Simulation summary

r²SCAN+rVV10 run on InGa3SbAs3 in Pm finished: cell volume V = 202.8 Å³, number of formula units Z = 1, volume per atom = 25.35 Å³
MACE-MPA-0 (machine-learned potential) run on SrTeO4 in R-3m, rhombohedral finished: cell volume V (hexagonal axes) = 242.6 Å³, number of formula units Z = 3
r²SCAN+U run on NaLaCoWO6 in P21 finished: unit cell volume (20 atoms) = 242.2 Å³
DFT (PBEsol) run on Nb4MnFe5Al2 in Amm2 finished: cell volume = 318.6 Å³, number of formula units Z = 2
r2SCAN meta-GGA run on RhAsP in P21/c, monoclinic finished: unit cell volume = 195.6 Å³, number of atoms in the cell = 12
r2SCAN meta-GGA run on AgCu in P4/nmm, tetragonal finished: unit-cell volume (4 atoms) = 57.51 Å³, volume per atom = 14.38 Å³
DFT (PBEsol) run on AgFeSc2 in P4/mmm, tetragonal finished: unit-cell volume = 67.51 Å³, number of formula units Z = 1
r2SCAN meta-GGA run on GaZnPt6 in P4/mmm, tetragonal finished: cell volume (Z = 1) = 118.8 Å³
r2SCAN meta-GGA run on Li4VO4F in Cc finished: cell volume V (Z = 4) = 440.0 Å³
DFT-LDA run on ordered PbS0.5Te0.5 in P3m1, trigonal finished: unit-cell volume (4 atoms) = 143.6 Å³, volume per atom = 35.90 Å³
rev-vdW-DF2 run on HgCd3Se2Te2 in P3m1, trigonal finished: cell volume = 265.6 Å³, number of formula units Z = 1
r2SCAN meta-GGA run on HfLaNO2 in I212121, orthorhombic finished: unit cell volume (Z = 4) = 278.3 Å³, volume per atom = 13.91 Å³
r²SCAN+rVV10 run on NiMo9Si6 in I-42m, tetragonal finished: unit cell volume (32 atoms) = 443.2 Å³
DFT (PBE) run on TaB in Cmcm, orthorhombic finished: volume of the unit cell = 90.88 Å³, number of atoms in the cell = 8
r²SCAN+D3(BJ) run on C6H12N2PdS4 in P-1, triclinic finished: unit cell volume (Z = 1) = 273.0 Å³, volume per atom = 10.92 Å³
PET-OMAD-S+D3(BJ) (machine-learned potential) run on monoclinic ZrO2 finished: unit cell volume = 135.6 Å³, number of formula units Z = 4, volume per atom = 11.30 Å³